compound  space group  method  result
LiSrC3O3N3  C2/c, No. 15  DFT (r2SCAN)  Li root mean square displacement (1D RMSD) at 0 K 0.082 Å; Sr root mean square displacement (1D RMSD) at 0 K 0.043 Å; C root mean square displacement (1D RMSD) at 0 K 0.052 Å; O root mean square displacement (1D RMSD) at 0 K 0.062 Å; N root mean square displacement (1D RMSD) at 0 K 0.058 Å
TiTaO4  I4_1md, No. 109  r2SCAN+U  Ti root mean square displacement (1D RMSD) at 0 K 0.039 Å; Ta root mean square displacement (1D RMSD) at 0 K 0.028 Å; O root mean square displacement (1D RMSD) at 0 K 0.054 Å
2H-copper scandium oxide  -  DFT (r2SCAN)  Cu root mean square displacement (1D RMSD) at 0 K 0.052 Å; Sc root mean square displacement (1D RMSD) at 0 K 0.043 Å; O root mean square displacement (1D RMSD) at 0 K 0.053 Å
ZnMoN2  P6_3mc, No. 186  DFT (r2SCAN)  Zn root mean square displacement (1D RMSD) at 0 K 0.042 Å; Mo root mean square displacement (1D RMSD) at 0 K 0.027 Å; N root mean square displacement (1D RMSD) at 0 K 0.048 Å
NaTlS2  R-3m, No. 166  DFT (r2SCAN)  Na root mean square displacement (1D RMSD) at 0 K 0.073 Å; Tl root mean square displacement (1D RMSD) at 0 K 0.037 Å; S root mean square displacement (1D RMSD) at 0 K 0.057 Å
Cs3(HSeO4)(SeO4)  P2_1/m, No. 11  DFT (r2SCAN)  Cs root mean square displacement (1D RMSD) at 0 K 0.049 Å; H root mean square displacement (1D RMSD) at 0 K 0.127 Å; Se root mean square displacement (1D RMSD) at 0 K 0.045 Å; O root mean square displacement (1D RMSD) at 0 K 0.075 Å
CuHg2AlTe4  Pmn2_1, No. 31  r2SCAN+rVV10  Cu root mean square displacement (1D RMSD) at 0 K 0.054 Å; Hg root mean square displacement (1D RMSD) at 0 K 0.046 Å; Al root mean square displacement (1D RMSD) at 0 K 0.055 Å; Te root mean square displacement (1D RMSD) at 0 K 0.041 Å
ScGe3  Cmcm, No. 63  DFT (r2SCAN)  Sc root mean square displacement (1D RMSD) at 0 K 0.045 Å; Ge root mean square displacement (1D RMSD) at 0 K 0.043 Å
La2ZrSe5  Pnma, No. 62  r2SCAN+rVV10  La root mean square displacement (1D RMSD) at 0 K 0.037 Å; Zr root mean square displacement (1D RMSD) at 0 K 0.038 Å; Se root mean square displacement (1D RMSD) at 0 K 0.042 Å
linnaeite (tricobalt tetrasulfide)  -  DFT (r2SCAN)  Co root mean square displacement (1D RMSD) at 0 K 0.038 Å; S root mean square displacement (1D RMSD) at 0 K 0.045 Å
Ag2ZnFeF7  Imma, No. 74  r2SCAN+U  Ag root mean square displacement (1D RMSD) at 0 K 0.051 Å; Zn root mean square displacement (1D RMSD) at 0 K 0.044 Å; Fe root mean square displacement (1D RMSD) at 0 K 0.040 Å; F root mean square displacement (1D RMSD) at 0 K 0.070 Å
barium chlorovanadate apatite  -  DFT (r2SCAN)  Ba root mean square displacement (1D RMSD) at 0 K 0.039 Å; V root mean square displacement (1D RMSD) at 0 K 0.040 Å; O root mean square displacement (1D RMSD) at 0 K 0.066 Å; Cl root mean square displacement (1D RMSD) at 0 K 0.061 Å
CaTiN2  Pmmn, No. 59  DFT (r2SCAN)  Ca root mean square displacement (1D RMSD) at 0 K 0.051 Å; Ti root mean square displacement (1D RMSD) at 0 K 0.036 Å; N root mean square displacement (1D RMSD) at 0 K 0.059 Å
ScAlSe3  Pnma  r2SCAN+rVV10  Sc root mean square displacement (1D RMSD) at 0 K 0.049 Å; Al root mean square displacement (1D RMSD) at 0 K 0.053 Å; Se root mean square displacement (1D RMSD) at 0 K 0.044 Å
Ga4Cr2O9  P-3c1, No. 165  r2SCAN+U  Ga root mean square displacement (1D RMSD) at 0 K 0.035 Å; Cr root mean square displacement (1D RMSD) at 0 K 0.035 Å; O root mean square displacement (1D RMSD) at 0 K 0.050 Å
thallium tetrachloroaurate  C2/c, No. 15  r2SCAN+rVV10  Tl root mean square displacement (1D RMSD) at 0 K 0.050 Å; Au root mean square displacement (1D RMSD) at 0 K 0.040 Å; Cl root mean square displacement (1D RMSD) at 0 K 0.065 Å
lanthanum oxyiodide  P4/nmm, No. 129  r2SCAN+rVV10  La root mean square displacement (1D RMSD) at 0 K 0.034 Å; O root mean square displacement (1D RMSD) at 0 K 0.057 Å; I root mean square displacement (1D RMSD) at 0 K 0.043 Å
MnTi(BO3)2  R-3, No. 148  r2SCAN+U  Mn root mean square displacement (1D RMSD) at 0 K 0.044 Å; Ti root mean square displacement (1D RMSD) at 0 K 0.038 Å; B root mean square displacement (1D RMSD) at 0 K 0.051 Å; O root mean square displacement (1D RMSD) at 0 K 0.054 Å
TiGe2O6  C2/c, No. 15  DFT (r2SCAN)  Ti root mean square displacement (1D RMSD) at 0 K 0.039 Å; Ge root mean square displacement (1D RMSD) at 0 K 0.037 Å; O root mean square displacement (1D RMSD) at 0 K 0.060 Å
K5ScO4  Pmmn  DFT (r2SCAN)  K root mean square displacement (1D RMSD) at 0 K 0.062 Å; Sc root mean square displacement (1D RMSD) at 0 K 0.046 Å; O root mean square displacement (1D RMSD) at 0 K 0.068 Å
Mg2HgCdS4  I-42m, No. 121  DFT (r2SCAN)  Mg root mean square displacement (1D RMSD) at 0 K 0.060 Å; Hg root mean square displacement (1D RMSD) at 0 K 0.045 Å; Cd root mean square displacement (1D RMSD) at 0 K 0.046 Å; S root mean square displacement (1D RMSD) at 0 K 0.054 Å
Na3Tl3GeI8  R-3m, No. 166  r2SCAN+rVV10  Na root mean square displacement (1D RMSD) at 0 K 0.080 Å; Tl root mean square displacement (1D RMSD) at 0 K 0.050 Å; Ge root mean square displacement (1D RMSD) at 0 K 0.056 Å; I root mean square displacement (1D RMSD) at 0 K 0.051 Å
BaCaMgSbP  Cmc2_1, No. 36  r2SCAN+rVV10  Ba root mean square displacement (1D RMSD) at 0 K 0.042 Å; Ca root mean square displacement (1D RMSD) at 0 K 0.054 Å; Mg root mean square displacement (1D RMSD) at 0 K 0.059 Å; Sb root mean square displacement (1D RMSD) at 0 K 0.039 Å; P root mean square displacement (1D RMSD) at 0 K 0.055 Å
sodium tetrathiostannate  P-42_1c, No. 114  DFT (r2SCAN)  Na root mean square displacement (1D RMSD) at 0 K 0.074 Å; Sn root mean square displacement (1D RMSD) at 0 K 0.041 Å; S root mean square displacement (1D RMSD) at 0 K 0.059 Å